crystal	space group	case	method	remark	result	lab value
D022 vanadium trialuminide	-	substitutional Sc on the vanadium site, sublattice concentration 1/9	SevenNet-0 (machine-learned potential)	-	ΔE_sub -0.74 eV	-
Sr3B6O11F2	P21	-	r2SCAN	-	energy above the convex hull 0.0 meV per atom; cohesive energy (E_coh) 6.49 eV atom⁻¹; mass per unit volume 3.71 g/cm3	-
grossite (CA2)	-	(20-1) surface, Al termination above 2 O, from the bulk band edges	HSE06	-	surface electron affinity χ 1.72 eV	-
Mn3Co4Ge	I4/mmm	biaxial ε_∥ = +1.6%, (100) plane	HISS	-	average DOS within approximately ±0.2 eV of the Fermi level 0.278 states/eV per atom; spin polarization near the Fermi level -22.57 %; highest spin moment of any atom 4.306 μB	-
Zr2Au3Zn3	R3m	-	r2SCAN	-	B_0 135 GPa	-
TiNbMo	P3m1	(11-20) surface, 4.5 Å thick layer	HSE03+SOC	-	work function Φ 4.43 eV	-
Co6O5F7	P1	-	r2SCAN+U shifted to the HSE06 gap	-	n(589 nm, E nearly ⊥ ac) 2.66; refractive index at 589 nm at 10° to the c axis 3.32; principal refractive index at 589 nm (25° from a) 3.31	-
güggenite (Cu2MgO3)	-	O 1s photoelectron line, reference: IrO2, in space group 136	r2SCAN	-	VBM-referenced binding energy (BE) 528.89 eV; XPS chemical shift -1.11 eV; initial-state shift -2.05 eV; final-state relaxation component of ΔBE 0.95 eV	-
LaScO2S	P4mm	-	r2SCAN	-	B/G 2.48; longitudinal wave speed c_L 5.83 km s⁻¹; v_t 2.99 km s⁻¹; average sound speed v_avg 3.35 km s⁻¹; Debye temperature T_D 378 K; amorphous limit of the lattice thermal conductivity 0.94 W/(m K)	-
CuMgZnF6	P42nm	-	r2SCAN	-	formation energy -2.73 eV atom⁻¹	-
CsAg2IBr2	P21/m	-	r2SCAN+rVV10	-	computed band gap 2.42 eV	-
IrRh6In	P4/mmm	-	r2SCAN+SOC	-	formation energy -0.13 eV atom⁻¹	-
C13H14Cl2CoN2	P21/m	-	r2SCAN+rVV10	-	m_e* 11.00 m_e	-
BaZr4O9	Pmmn	fixed BaTi4O9 cell	r2SCAN	-	m_e* 1.17 m_e	-
Mn4FeCo3	Immm	-	r2SCAN	-	formation energy -0.17 eV atom⁻¹	-
YInP2	P3m1	(01-11) surface	r2SCAN+rVV10	may be polar	surface energy 0.92 J m-2	-
Rh3IrPt4	C2/m	-	r2SCAN	-	Drude plasma energy ħΩ_p 7.32 eV; RMS Fermi velocity 4.38 ×10⁵ m/s; resistivity–mean free path product (ρλ) 4.43 ×10⁻¹⁶ Ω m²; lowest free-carrier plasma energy 7.01 eV; ω_p,max 7.50 eV; resistivity–mean free path product along the best axis 4.11 ×10⁻¹⁶ Ω m²	-
La2ZnMoO6	P-1	-	r2SCAN+U	-	hole effective mass at 7° from [01−1] 3.3 m_e; m_h* (21° from a*) 8.9 m_e; hole effective mass at 3° from [111] 30 m_e	-
lead fluoride sulfate	C2/c	substitutional Cl on the O site, Wyckoff site 8f, x = 0.09, y = 0.36, z = 0.29, optimal growth conditions for forming this defect	r2SCAN with HSE06 band edges	further charges may be stable	formation energy at the VBM for charge state +1 -0.11 eV; formation energy at the VBM for charge state -1 4.36 eV	-
Sb2InSn	P4/mmm	biaxial ε_∥ = -1%, (001) plane	PET-OMAD-S (machine-learned potential)	-	elastic strain energy 2.503 meV per atom; average in-plane normal stress (+ tensile, − compressive) -1.470 GPa	-
Hf6MnZn5	Immm	-	r2SCAN	-	stiffness coefficient c44 91.9 GPa; stiffness coefficient c55 33.4 GPa; stiffness coefficient c66 85.6 GPa	-
α-tin(II) sulfide	Pnma	electrons as charge carriers	HSE06 with spin–orbit coupling	-	Seebeck coefficient at 300 K and a carrier concentration of 1e+18 cm⁻³ -379 μV/K; Seebeck coefficient at 300 K and a carrier concentration of 1e+19 cm⁻³ -191 μV/K; Seebeck coefficient at 300 K and a carrier concentration of 1e+20 cm⁻³ -61 μV/K; Seebeck coefficient at 300 K and a carrier concentration of 1e+21 cm⁻³ -38 μV/K	-
tristrontium tungstate	R-3	-	r2SCAN	-	computed spin-orbit-corrected direct band-gap energy 3.63 eV	-
WFe2Pt	P4/mmm	-	r2SCAN	-	σ_abs/V for a small spherical nanoparticle in water at λ = 400–700 nm 10 μm²/μm³; σ_abs/V for a small spherical nanoparticle in water at λ = 700–1350 nm 3.2 μm²/μm³	-
Pb2ZnO2I2	C2/m	-	r2SCAN+rVV10 shifted to the HSE06 gap	-	zero-frequency electronic refractive index 2.47; ε_inf 6.11; real part of the complex refractive index at 589 nm 2.63; static electronic birefringence 0.230; optical birefringence at 589 nm 0.293; Abbe's number 12	-
SrVAsO6	P-31c	-	HSE06	-	computed min. direct gap 3.19 eV; computed E_gap with SO coupling 3.15 eV	-
CaAgTi(PO4)3	R3c	-	r2SCAN	-	stiffness coefficient c11 168 GPa; stiffness coefficient c12 75.0 GPa; stiffness coefficient c13 89.8 GPa; stiffness coefficient c33 162 GPa; stiffness coefficient c44 51.3 GPa; stiffness coefficient c14 -0.7 GPa	-
BiSb3Te6	Cm	-	r2SCAN+rVV10 and r2SCAN	-	effective e_33 along the optimum direction 0.41 C/m²; longitudinal piezoelectric d constant maximised over direction 5.4 pC/N; maximum shear piezoelectric charge constant 9.3 pC/N; magnitude of the hydrostatic piezoelectric coefficient d_h 2.7 pC/N; longitudinal g_max 9.7 mV m/N; max. coupling kt² 0.2 %	-
AgGe5Te6	C2/m	-	r2SCAN+rVV10	-	(ρλ)_max (worst transport axis) 24.9 ×10⁻¹⁶ Ω m²	-
tetragonal tungsten silicide	-	-	r2SCAN0	-	B_0 254 GPa	bulk modulus = 222 GPa
CdHgSeTe	Pm	uniaxial strain ε = -1.6% along [001]	HSE06	-	V/N 32.0 A^3/atom	-
Ti9In3O2	C2	-	r2SCAN	elastically unstable	stiffness coefficient c44 14.9 GPa; stiffness coefficient c55 63.7 GPa; stiffness coefficient c66 49.3 GPa; stiffness coefficient c15 18.0 GPa; stiffness coefficient c25 -22.3 GPa; stiffness coefficient c35 6.7 GPa	-